crystal & space group & theory & result \\
\hline
Zr₂LaNaO₆ & P4/mmm, #123 & PET-MAD-S 1.6 (machine-learned potential) & volume of the conventional unit cell (10 atoms) 139.7 Å³ \\
Al₂PdPt₂Zr₃Mg & Amm2, #38 & DFT-PBEsol & volume of the conventional unit cell (Z = 2) 319.3 Å³ \\